PBEsol predicts that a (001) slab of orthorhombic ZrPdGe [Pnma] (11.5 Å thick film) has a specific surface energy of 2.4 J/m^2.
HSE06 predicts that Ca2NbWO6 [P21/c] has a calculated E_g (direct) of 1.41 eV.
r2SCAN predicts that orthorhombic CaRhIn4 [Pmma] has a resistivity ρ at 300 K of 18 μΩ-cm.
r2SCAN with HSE06 band edges gives interstitial Mg in calcium ferrite-type MgAl2O4 [Pnma] (in the growth that favours it most) (remark: further charges may be stable) a defect formation energy ΔH_D,q (q = +2, E_F = E_V) of -2.73 eV and a defect formation energy ΔH_D,q (q = +1, E_F = E_V) of 3.27 eV.
PBEsol+DMFT predicts that rhombohedral RuPt [R-3m] has a largest paramagnetic-state d-shell local moment at long times of 0.249 μB, a largest unscreened (instantaneous) d-shell local moment of 1.617 μB and an effective mass enhancement of 1.187.
r2SCAN gives the V(Al)–Si(Al) center in theta-Al2O3 (remark: the host may rearrange around Si_Al–v_Al(-1)) a charge-state transition level (2-/1-) referenced to the VBM of 1.11 eV.
r2SCAN predicts that chalcopyrite ZnSnN2 has a unit-cell parameter a of 4.751 Å, a c-axis lattice parameter of 9.584 Å, a mass per unit volume of 6.513 g/cm3 and an average nearest-neighbor distance of 2.059 Å.
r2SCAN gives tetragonal HfNi4P2 [P42/mnm] a linear thermal expansion coefficient α_a at room temperature of 11.0 10⁻⁶/K, an axial thermal expansivity (1/b)(db/dT) at room temperature of 11.0 10⁻⁶/K and a lattice thermal expansion coefficient (1/c)(dc/dT) at room temperature of 10.1 10⁻⁶/K.